Calculated properties

Q: What does the RPA on a reaction (on r2SCAN's orbitals) give for Na₃CrF₆ in P2₁/c?
A: The RPA average voltage vs. Li down to 1.5 V is 2.17 V.